Calculated properties

MgCdBr₄ (#166) was studied in r2SCAN+rVV10, where its electric field gradient Vzz at Mg equals 0.23 ×10²¹ V/m², its ηQ(Mg) equals 0.00, its magnitude of CQ(Mg) equals 1.11 MHz, its maximum magnesium nuclear quadrupole resonance (NQR) frequency equals 0.333 MHz, its electric field gradient Vzz at Cd equals -0.23 ×10²¹ V/m² and its ηQ(Cd) equals 0.00.
Within r²SCAN, Ca₂ScHfAs₄ (#10) is found to have an electric field gradient Vzz at Sc of -0.45 ×10²¹ V/m², a ηQ(Sc) of 0.86, a magnitude of CQ(Sc) of 2.39 MHz, a maximum scandium nuclear quadrupole resonance (NQR) frequency of 0.471 MHz, an electric field gradient Vzz at Hf of -3.11 ×10²¹ V/m² and a ηQ(Hf) of 0.85.
LaY₂NpO₈ (#10) was studied in r²SCAN, where its electric field gradient Vzz at La equals -14.4 ×10²¹ V/m², its ηQ(La) equals 0.53, its magnitude of CQ(La) equals 71.6 MHz, its maximum lanthanum nuclear quadrupole resonance (NQR) frequency equals 14.9 MHz, its electric field gradient Vzz at Y equals 7.30 ×10²¹ V/m² and its ηQ(Y) equals 0.76.
Within r2SCAN+rVV10, CsLiAg₂Cl₄ (#121) is found to have an electric field gradient Vzz at Cs of -3.04 ×10²¹ V/m², a ηQ(Cs) of 0.00, a magnitude of CQ(Cs) of 0.252 MHz, a maximum cesium nuclear quadrupole resonance (NQR) frequency of 0.054 MHz, an electric field gradient Vzz at Li of -0.015 ×10²¹ V/m² and a ηQ(Li) of 0.00.
Hg₃PI₃ (#6) was studied in r2SCAN+rVV10, where its electric field gradient Vzz at P equals 1.47 ×10²¹ V/m² and its ηQ(P) equals 0.07.
Within r²SCAN, LaPd2Si3 (I4/mmm) is found to have an electric field gradient Vzz at La of 2.03 ×10²¹ V/m², a ηQ(La) of 0.00, a magnitude of CQ(La) of 10.1 MHz and a maximum lanthanum nuclear quadrupole resonance (NQR) frequency of 2.17 MHz.
Within r²SCAN, BiAuO2 (R-3m) is found to have an electric field gradient Vzz at Bi of 25.7 ×10²¹ V/m², a ηQ(Bi) of 0.00, a magnitude of CQ(Bi) of 263 MHz, a maximum bismuth nuclear quadrupole resonance (NQR) frequency of 43.8 MHz, an electric field gradient Vzz at O of 5.94 ×10²¹ V/m² and a ηQ(O) of 0.00.
Ca2SnAs2 (P4/mbm) was studied in r2SCAN+rVV10, where its electric field gradient Vzz at Ca equals 2.15 ×10²¹ V/m², its ηQ(Ca) equals 0.58, its magnitude of CQ(Ca) equals 2.12 MHz, its maximum calcium nuclear quadrupole resonance (NQR) frequency equals 0.439 MHz, its electric field gradient Vzz at Sn equals -8.40 ×10²¹ V/m² and its ηQ(Sn) equals 0.00.
MnSAt (#59) was studied in r2SCAN+rVV10, where its electric field gradient Vzz at Mn equals -1.01 ×10²¹ V/m², its ηQ(Mn) equals 0.53, its magnitude of CQ(Mn) equals 8.10 MHz, its maximum manganese nuclear quadrupole resonance (NQR) frequency equals 2.31 MHz, its electric field gradient Vzz at S equals -4.45 ×10²¹ V/m² and its ηQ(S) equals 0.73.
Within r2SCAN+rVV10, LiPaSe3 (C2/c) is found to have an electric field gradient Vzz at Pa of 9.20 ×10²¹ V/m² and a ηQ(Pa) of 0.58.
Within r²SCAN, MgTiIn₂ (#123) is found to have an electric field gradient Vzz at Mg of -0.09 ×10²¹ V/m², a ηQ(Mg) of 0.99, a magnitude of CQ(Mg) of 0.439 MHz, a maximum magnesium nuclear quadrupole resonance (NQR) frequency of 0.116 MHz, an electric field gradient Vzz at Ti of -2.54 ×10²¹ V/m² and a ηQ(Ti) of 0.39.
Within r2SCAN+rVV10, Ag₃Sb₂F₁₈ (#14) is found to have an electric field gradient Vzz at Sb of 10.0 ×10²¹ V/m², a ηQ(Sb) of 0.33, a magnitude of CQ(Sb) of 132 MHz and a maximum antimony nuclear quadrupole resonance (NQR) frequency of 38.7 MHz.